C₃Tc₂Zr₂ [No. 12], spin-orbit: if heavy by r²SCAN with the coupling to phonons → r2SCAN electronic specific heat coefficient γ, including any spin-orbit correction 5.64 mJ/(mol K²)
Nb₄OTi₂ [No. 12], spin-orbit: if heavy by r²SCAN with the coupling to phonons → r2SCAN electronic specific heat coefficient γ, including any spin-orbit correction 35.77 mJ/(mol K²)